{"formula": "fluorite-type NpH2", "xc": "DFT (PBEsol)", "remark": "not the ground state", "volume of the conventional unit cell (12 atoms) [Å³]": 136.2}
{"formula": "Ga2ZnPt2", "sg": "#164", "xc": "rev-vdW-DF2", "volume of the conventional unit cell [Å³]": 82.17, "number of formula units Z": 1}
{"formula": "NbAuS3", "sg": "#11", "xc": "r²SCAN+rVV10", "volume of the conventional unit cell [Å³]": 211.5, "number of formula units Z": 2, "volume per atom [Å³]": 21.15}
{"formula": "Ga3Mo4Lu2C3", "sg": "#63", "xc": "DFT (r2SCAN)", "volume of the conventional unit cell [Å³]": 692.2, "number of formula units Z": 4, "volume per atom [Å³]": 14.42}
{"formula": "RbCsCl2", "sg": "#123", "xc": "DFT (PBE)", "volume of the conventional unit cell [Å³]": 138.4, "number of formula units Z": 1, "volume per atom [Å³]": 34.60}
{"formula": "SnHgCuAuS4", "sg": "#82", "xc": "DFT-LDA", "volume of the conventional unit cell [Å³]": 346.0, "number of formula units Z": 2, "volume per atom [Å³]": 21.63}
{"formula": "PbC2O4", "sg": "#136", "xc": "r²SCAN+rVV10", "volume of the conventional unit cell [Å³]": 198.8, "number of atoms in the cell": 14}
{"formula": "Sr4S3Se", "sg": "Pm-3m", "xc": "DFT-LDA", "volume of the conventional unit cell (8 atoms) [Å³]": 212.9}
{"formula": "Cu2Ni3Co", "sg": "#156", "xc": "MACE-MPA-0 (machine-learned potential)", "volume of the conventional unit cell (Z = 1) [Å³]": 67.65}
{"formula": "AuRh2Mg3", "sg": "#65", "xc": "DFT (r2SCAN)", "volume of the conventional unit cell [Å³]": 185.2, "number of formula units Z": 2}
{"formula": "(HBr)(HI)3", "sg": "R3", "xc": "r²SCAN+rVV10", "volume of the conventional unit cell (hexagonal axes) [Å³]": 653.8, "number of formula units Z": 3}
{"formula": "Sc5AsSe4", "sg": "#71", "xc": "HSE03", "volume of the conventional unit cell [Å³]": 404.3, "number of atoms in the cell": 20, "volume per atom [Å³]": 20.21}
{"formula": "ordered AlAs0.875P0.125", "sg": "#216", "xc": "hybrid DFT (HSE06)", "volume of the conventional unit cell [Å³]": 1446, "number of atoms in the cell": 64}
{"formula": "SnSi5", "sg": "#119", "xc": "DFT (PBEsol)", "volume of the conventional unit cell (12 atoms) [Å³]": 265.6}
{"formula": "BaTeO3", "sg": "#11", "xc": "DFT (PBEsol)", "volume of the conventional unit cell [Å³]": 181.3, "number of formula units Z": 2, "volume per atom [Å³]": 18.13}
{"formula": "ordered Mo0.5W0.5RhCo2", "sg": "#38", "xc": "MACE-MPA-0 (machine-learned potential)", "volume of the conventional unit cell [Å³]": 202.6, "number of atoms in the cell": 16}